Calculated properties

GFN1-xTB (tight binding) run on GaAlAs2 [Cm] finished: conventional cell volume (24 atoms) = 547.4 Å³